DFT results

Calculations on the KTlI2 (11-20) surface in R-3m (9.8 Å film) with HSEsol (remark: doubtful: it includes the strain energy of another functional's geometry) yield a γ_surf of 0.2 J/m^2.

Calculations on the Mn11W3N14 (001) surface in C2 with r2SCAN yield a γ_surf of 1.7 J/m^2.

Calculations on the SrPd2Sb2 (101) surface in P4/nmm (Sr-terminated, with PdSb beneath) with r2SCAN yield a γ_surf of 0.7 J/m^2.

Calculations on the Hf3Pt (110) surface in Pm-3n with r2SCAN yield a γ_surf of 2.1 J/m^2.